Calculated properties

r²SCAN run on Sc3FeSi3 [Pnma] finished: distance to the convex hull = 17 meV atom⁻¹, cohesive energy of the solid = 5.14 eV/atom, density of states at the Fermi level = 0.40 per eV per atom, bare Sommerfeld coefficient = 6.51 mJ/(mol K²), ρ_calc = 3.87 g/cc
r²SCAN run on orthorhombic SrCo₂N₂ [Ibam] finished: distance to the convex hull = 39 meV atom⁻¹, cohesive energy of the solid = 4.52 eV/atom, density of states at the Fermi level = 0.20 per eV per atom, bare Sommerfeld coefficient = 2.40 mJ/(mol K²), ρ_calc = 5.17 g/cc
r2SCAN+rVV10 run on Ac4NiRhBr2 [P2/m] finished: distance to the convex hull = 0.0 meV atom⁻¹, cohesive energy of the solid = 4.75 eV/atom, density of states at the Fermi level = 0.49 per eV per atom, bare Sommerfeld coefficient = 9.28 mJ/(mol K²), ρ_calc = 7.84 g/cc, formation energy with SOC = -1.110 eV/atom
r²SCAN run on hexagonal NiPt₅ [P6̄2m] finished: distance to the convex hull = 90 meV atom⁻¹, cohesive energy of the solid = 5.49 eV/atom, density of states at the Fermi level = 1.12 per eV per atom, bare Sommerfeld coefficient = 15.84 mJ/(mol K²), ρ_calc = 19.32 g/cc, formation energy with SOC = 0.026 eV/atom